Computed values

rhombohedral BiSbTe₂S (space group R3m); a photodiode's simulation (drift-diffusion, with HSE06's gap and AMSET on r2SCAN's bands) (remark: without piezoelectric scattering); photodiode 3 dB bandwidth 6.35 GHz; bandwidth × quantum efficiency 6.35 GHz; saturation current density J_sat 6068.6 A/cm²